HSEsol run on W (space group Im-3m), -1.5% uniaxial strain along [110], other dimensions held finished: DOS near EF (about ±0.2 eV) = 0.292 states/eV per atom, average Fermi velocity = 10.22 10⁵ m/s
r2SCAN+SOC run on In2B2N2SbAs (space group Cm) finished: DOS near EF (about ±0.2 eV) = 0.086 states/eV per atom
WC run on CoFe3N4 (space group P-43m) finished: DOS near EF (about ±0.2 eV) = 0.539 states/eV per atom
DFT-HSE06 run on AgPd2RhSc4 (10-10) surface (space group R-3m), 5.3 Å film finished: DOS near EF (about ±0.2 eV) = 0.561 states/eV per atom